r²SCAN+U gives the barium manganese technetium oxide Ba$_{3}$MnTc$_{2}$O$_{9}$ [R3m, #160] a volume of the unit cell (hexagonal axes) of 617.0 Å³, a number of formula units Z of 3 and a volume per atom of 13.71 Å³.
r²SCAN+rVV10 gives SnMo$_{3}$SiN$_{5}$ [P$\bar{3}$, #147] a volume of the unit cell of 781.2 Å³, a number of atoms in the cell of 60 and a volume per atom of 13.02 Å³.